First-principles data

Compound; Space group; Method; Remark; B/G ratio; Longitudinal sound velocity [km/s]; Transverse wave speed cT [km/s]; Debye-averaged speed of sound [km/s]; Debye temperature [K]; κL,min [W/(m·K)]
B4 Cr1 Fe2; #71; r²SCAN; metallic, and in good metals electrons carry most of the heat; 1.29; 8.97; 5.54; 6.11; 915; 2.8